With phonons alone in PBEsol, at 300 K, with spin-orbit coupling, we obtain for B2 TiOs (space group Pm-3m, #221) an electron-phonon resistivity at 300 K (SOC included) of 4.64 micro-ohm cm and an electron mean free path λ at 300 K (with SOC) of 50.6 nm.